{"formula": "Co7Ni3", "sg": "Amm2", "case": "interstitial H", "xc": "DFT (r2SCAN)", "H–host binding energy for a single guest atom [eV]": -0.27, "ΔV on adding one H atom [Å3]": 2.0}